DFT results

- Fd-3m PrMg2(111) on R-3m La2GeI2(0001): r2SCAN+rVV10 with HSE06 band edges (remark: this method failed a lab check: a barrier's change between two metals on one substrate; 4f levels left out) electron injection barrier -0.11 eV, hole injection barrier 0.75 eV
- cubic CaGd$_{2}$O$_{4}$ [Fd$\bar{3}$m, No. 227], T/K = 600: r2SCAN meta-GGA median free path of the heat carriers 65 nm, median heat-carrier speed 2.6 km s⁻¹, median τ$_{ph}$ (heat carriers) 22 ps
- tetragonal trinickel silicide [I4/mmm, No. 139]: r2SCAN meta-GGA Im ε$_{inter}$ at ħω = 0.5 eV 55, Im ε$_{inter}$ at ħω = 0.75 eV 52, Im ε$_{inter}$ at ħω = 1 eV 50, Im ε$_{inter}$ at ħω = 1.25 eV 42, Im ε$_{inter}$ at ħω = 1.5 eV 36, Im ε$_{inter}$ at ħω = 2 eV 23
- rhombohedral CaSnC$_{2}$O$_{6}$ [R$\bar{3}$, No. 148], (0001)-plane biaxial strain: +1.5%: MGGAC (remark: doubtful) effective mass of electrons 1.22 m_0